Simulation summary

[HSE06] WTe0.233Se1.767 (space group P6_3/mmc), disordered solid solution: gaps to the conduction edge at other points (K) = 1.72 eV
[HSE06] Cu1.5Ag1.5PSe4 (space group Pmn2_1), disordered solid solution: gaps to the conduction edge at other points (near k = (0, 0, 0.37)) = 1.45 eV
[HSE06] MoSe1.879Te0.121 (space group R3m), disordered solid solution: gaps to the conduction edge at other points (near k = (0.33, 0.33, 0.25)) = 1.51 eV
[HSE06] SiS0.222Se1.778 (space group Ibam), random alloy: gaps to the conduction edge at other points (near k = (0, 1, 0.17)) = 2.80 eV